{"formula": "MgCoNiSn", "sg": "F-43m, no. 216", "xc": "DFT-r2SCAN", "electrons per atom (filled shells, Sn 5p)": 3.6, "band centre from the Fermi level (filled shells, Sn 5p) [eV]": -3.93}
{"formula": "K10Se4S", "sg": "I4/m, no. 87", "xc": "r²SCAN+rVV10", "electrons per atom (filled shells, K 3p)": 6.0, "band centre from the valence band top (filled shells, K 3p) [eV]": -13.14, "electrons per atom (filled shells, Se 4p)": 5.4, "band centre from the valence band top (filled shells, Se 4p) [eV]": -0.21, "electrons per atom (filled shells, S 3p)": 5.4, "band centre from the valence band top (filled shells, S 3p) [eV]": -0.26}
{"formula": "GdCr4Al8", "sg": "I4/mmm, no. 139", "xc": "DFT-r2SCAN", "electrons per atom (filled shells, Al 3p)": 2.2, "band centre from the Fermi level (filled shells, Al 3p) [eV]": -3.63}
{"formula": "HgGeF5", "sg": "P-1, no. 2", "xc": "r²SCAN+rVV10", "electrons per atom (filled shells, F 2p)": 5.6, "band centre from the valence band top (filled shells, F 2p) [eV]": -3.89}
{"formula": "CaCoN3", "sg": "Pmma, no. 51", "xc": "DFT-r2SCAN", "electrons per atom (filled shells, Co 3d)": 7.3, "band centre from the Fermi level (filled shells, Co 3d) [eV]": -3.24, "electrons per atom (filled shells, N 2p)": 3.6, "band centre from the Fermi level (filled shells, N 2p) [eV]": -5.89}
{"formula": "NdPt2B", "sg": "P6222, no. 180", "xc": "DFT-r2SCAN", "electrons per atom (filled shells, Nd 5d)": 2.1, "band centre from the Fermi level (filled shells, Nd 5d) [eV]": -3.28, "electrons per atom (filled shells, Pt 5d)": 8.9, "band centre from the Fermi level (filled shells, Pt 5d) [eV]": -3.86, "electrons per atom (filled shells, B 2p)": 2.5, "band centre from the Fermi level (filled shells, B 2p) [eV]": -4.45}
{"formula": "Y4Ga3Sn", "sg": "Pmm2, no. 25", "xc": "DFT-r2SCAN", "electrons per atom (filled shells, Sn 5s)": 1.2, "band centre from the Fermi level (filled shells, Sn 5s) [eV]": -7.74, "electrons per atom (filled shells, Sn 5p)": 3.0, "band centre from the Fermi level (filled shells, Sn 5p) [eV]": -2.48}
{"formula": "RbNpCl2F6", "sg": "Immm, no. 71", "xc": "r²SCAN+rVV10", "electrons per atom (filled shells, Cl 3p)": 4.8, "band centre from the valence band top (filled shells, Cl 3p) [eV]": -3.53, "electrons per atom (filled shells, F 2p)": 5.4, "band centre from the valence band top (filled shells, F 2p) [eV]": -3.95}